Calculated properties

Calculations on a self-trapped hole (STH) in fluoborite (Mg3(BO3)F3) with DFT-r2SCAN yield a trapping energy of 1.33 eV, a level above valence band of 3.00 eV and a distortion energy of 1.67 eV. Calculations on a self-trapped hole (STH) in CaGa2As2 (space group P6_3/mmc, No. 194) with DFT-r2SCAN (remark: no self-trapped carrier was found) yield a trapping energy of 0.00 eV. With DFT-r2SCAN, we obtain for an electron trapped by its own lattice distortion in CuAl3As2Se2 (space group P-4m2, No. 115) (remark: no self-trapped carrier was found) a trapping energy of 0.00 eV. Calculations on a self-trapped electron in MgAs2 (space group I4122) with DFT-r2SCAN (remark: no self-trapped carrier was found) yield a trapping energy of 0.00 eV. With DFT-r2SCAN, we obtain for a self-trapped hole (STH) in Ca2Mg2GeSi (space group P4mm, No. 99) (remark: no self-trapped carrier was found) a trapping energy of 0.00 eV. Calculations on a self-trapped hole in HfTi3O8 (space group P-1) with DFT-r2SCAN yield a trapping energy of 0.13 eV, a level above valence band of 0.89 eV and a distortion energy of 0.76 eV. With DFT-r2SCAN, we obtain for an electron trapped by its own lattice distortion in orthorhombic yttrium(III) fluoride a trapping energy of 1.32 eV, a level below conduction band of 2.81 eV, a distortion energy of 1.49 eV and a hopping barrier of 0.26 eV. Calculations on an electron trapped by its own lattice distortion in tetragonal palladium monosulfide with DFT-r2SCAN (remark: no self-trapped carrier was found) yield a trapping energy of 0.00 eV.